Calculated properties

r2SCAN with HSE06 band edges run on AgCuS (space group Pnma), Mg on Cu's site, in the growth that favours it most (remark: further charges may be stable) finished: formation energy at the VBM for charge state +1 = 0.94 eV, formation energy at the VBM for charge state -1 = 3.08 eV
DFT-HSE06 run on Ag2MnSiS4 (space group I-42m, No. 121), two-up, one-down spin sequence finished: max. atomic spin moment ms = 4.255 μB, energy relative to the ferromagnetically initialized state = -2.785 meV per Mn atom
DFT-r2SCAN run on lanthanum fluoroselenide (LaSeF) (space group P63/mmc, No. 194) finished: single-axis rms displacement u_rms (La, 298 K) = 0.079 Å, single-axis rms displacement u_rms (Se, 298 K) = 0.090 Å, single-axis rms displacement u_rms (F, 298 K) = 0.098 Å
HSE06+D3 run on C8H20AuF6N4P (space group C2/m, No. 12), at p = 4 GPa finished: d_max from Au to its first coordination shell = 2.037 Å, ΔV/V = -15.43 %